Simulation summary

[DFT (r2SCAN)] RhPt4Cu7 (#164): formation energy = -0.10 eV/atom